Simulation summary

Task: estimate the r2SCAN+rVV10 result for Ba2ZnSb2 (110) (Ibam) on a MnTe (0001) (P63/mmc) substrate.
Answer: work of separation 0.356 J/m², shortest distance across 3.52 Å and interface dipole -1.97 eV